First-principles data

We ran r2SCAN+rVV10 on tetragonal InLa5Se8 (I-4) (remark: without LO-TO splitting) and found that its highest zone-center phonon is 173 cm-1.

When rhombohedral Bi2Sr3O8 (R-3m) (on the lattice of Sr3V2O8) is calculated with r2SCAN (remark: without LO-TO splitting), the highest zone-center phonon is 838 cm-1.

When tetragonal Sn2ZnCdAs4 (I-4) (at 6 GPa) is calculated with r2SCAN (remark: without LO-TO splitting), the highest zone-center phonon is 261 cm-1.

When tetragonal MnGe4Se5 (I4) is calculated with r2SCAN (remark: has imaginary modes; without LO-TO splitting), the highest zone-center phonon is 170 cm-1.

When rhombohedral CrGeF6 (R-3) is calculated with r2SCAN (remark: doubtful: this method may have relaxed the cell to another structure than the given one; without LO-TO splitting), the highest zone-center phonon is 643 cm-1.

We ran r2SCAN+U on tetragonal MnCuTeO6 (P4_2nm) (remark: without LO-TO splitting) and found that its highest zone-center phonon is 698 cm-1.

When orthorhombic VCs2I3F (Immm) is calculated with r2SCAN (remark: without LO-TO splitting), the highest zone-center phonon is 253 cm-1.

We ran PET-OMat-S (machine-learned potential) on monoclinic IrCo2V3 (C2/m) (remark: without LO-TO splitting) and found that its highest zone-center phonon is 263 cm-1.

We ran PET-MAD-S 1.6 (machine-learned potential) on rhombohedral ordered Mg0.75Zn0.25S (R-3m) (on the lattice of Mg3ZnSe4) (remark: without LO-TO splitting) and found that its highest zone-center phonon is 337 cm-1.

We ran PBEsol on tetragonal SnHg2GeP4 (I-4) (remark: without LO-TO splitting) and found that its highest zone-center phonon is 358 cm-1.

When trigonal Ag2Cu3Ni (P-3m1) is calculated with PBEsol (remark: without LO-TO splitting), the highest zone-center phonon is 274 cm-1.

We ran PET-OMat-S (machine-learned potential) on tetragonal Ag2SrS2 (I4_1/amd) (+2% uniaxial strain along [110]) (remark: without LO-TO splitting) and found that its highest zone-center phonon is 330 cm-1.

When monoclinic InCu2 (C2/c) is calculated with PBEsol (remark: without LO-TO splitting), the highest zone-center phonon is 210 cm-1.

When tetragonal IrRu2Ti3 (P4/mmm) is calculated with PET-OMAD-S (machine-learned potential) (remark: without LO-TO splitting), the highest zone-center phonon is 334 cm-1.

We ran PET-OMat-S (machine-learned potential) on trigonal SnPb2S2Se (P3m1) (remark: without LO-TO splitting) and found that its highest zone-center phonon is 215 cm-1.

We ran SevenNet-0+D3(BJ) (machine-learned potential) on cubic RuZrLiSb (F-43m) (remark: without LO-TO splitting) and found that its highest zone-center phonon is 352 cm-1.

When tetragonal HgCdMg2Te4 (I-4) is calculated with PBEsol+D3 (remark: without LO-TO splitting), the highest zone-center phonon is 277 cm-1.

We ran PET-OMat-S (machine-learned potential) on tetragonal Ga2AgMnTe4 (I-42m) (remark: without LO-TO splitting) and found that its highest zone-center phonon is 196 cm-1.

When tetragonal ZnPd3Ag2 (P4/mmm) is calculated with PET-OMat-S (machine-learned potential) (remark: without LO-TO splitting), the highest zone-center phonon is 203 cm-1.

We ran SevenNet-l3i5 (machine-learned potential) on orthorhombic Ni8VTa (Pmmm) (remark: without LO-TO splitting) and found that its highest zone-center phonon is 258 cm-1.

When orthorhombic Bi3Al2Ga (Imm2) is calculated with r2SCAN (remark: without LO-TO splitting), the highest zone-center phonon is 284 cm-1.

When LaAg2Al2 (I4/mmm) (+1% uniaxial strain along [110]) is calculated with r2SCAN (remark: without LO-TO splitting), the highest zone-center phonon is 337 cm-1.

We ran PBEsol on monoclinic tungsten diarsenide (C2/m) (+0.5% biaxial strain in the (001) plane) (remark: without LO-TO splitting) and found that its highest zone-center phonon is 290 cm-1.

When Cd2HgBe2Te5 (R3m) is calculated with PBEsol (remark: without LO-TO splitting), the highest zone-center phonon is 466 cm-1.

We ran r2SCAN on rhombohedral HgCd3Sb4As4 (R3m) (+1.5% biaxial strain in the (0001) plane) (remark: without LO-TO splitting) and found that its highest zone-center phonon is 172 cm-1.

When MgTi2Pt9 (P4/mmm) is calculated with PBEsol (remark: without LO-TO splitting), the highest zone-center phonon is 290 cm-1.

When monoclinic Pb4SrBaTe6 (C2/m) (-3.6% uniaxial strain along [010]) is calculated with r2SCAN (remark: without LO-TO splitting), the highest zone-center phonon is 141 cm-1.

When tetragonal SnPd6Ta (P4/mmm) is calculated with HISS (remark: without LO-TO splitting), the highest zone-center phonon is 220 cm-1.

When MgCd2ZnSO3 (Pm) (+1.6% uniaxial strain along [010]) is calculated with HSE06 (remark: without LO-TO splitting), the highest zone-center phonon is 527 cm-1.

When orthorhombic HfBa2OS3 (Immm) is calculated with r2SCAN (remark: without LO-TO splitting), the highest zone-center phonon is 358 cm-1.

We ran SevenNet-0 (machine-learned potential) on BaSrCo3O5 (Amm2) (remark: doubtful: it relaxed to a cell whose proportions differ from the given one's by over 8%; without LO-TO splitting) and found that its highest zone-center phonon is 454 cm-1.

When Sr2YTaO6 (I4/m) is calculated with r2SCAN (remark: has imaginary modes; without LO-TO splitting), the highest zone-center phonon is 824 cm-1.